Computed values

Zr5TaSi4 (P4/m) by r²SCAN+rVV10 → net moment 0.00 μB/formula unit
Na6CoBr8 (Fm-3m) by DFT-r2SCAN → net moment 0.00 μB/formula unit
TiAu3 (Pm-3m) by DFT-r2SCAN (remark: another spin order may be lower) → net moment 1.99 μB/formula unit
NiAuPd3Ag (P-6m2) by PBEsol+SOC (remark: another spin order may be lower) → net moment 1.07 μB/formula unit
CaNdRu2Al2B (I4mm) by DFT-r2SCAN (remark: 4f moments left out) → net moment 0.00 μB/formula unit
MnCoB2 (Pmn21) by DFT-PBE (remark: other calculations of this phase find no net moment) → net moment 1.99 μB/formula unit
Zn5CuSiO8 (Immm) by DFT-r2SCAN (remark: doubtful: two programs disagree under PBEsol; another spin order may be lower) → net moment 1.00 μB/formula unit
Mn2CuAgIn8 (P422) by PW91 → net moment 0.06 μB/formula unit
NaScTi2O6 (Pmc2_1) by PBE0 → net moment 0.00 μB/formula unit
Te8O17F15 (P1) by DFT-HSE06 → net moment 0.00 μB/formula unit
aluminum oxychloride (Pmmn) by DFT-HSE06 → net moment 0.00 μB/formula unit
Ba4As2Br (R-3m) by r²SCAN+rVV10 → net moment 0.00 μB/formula unit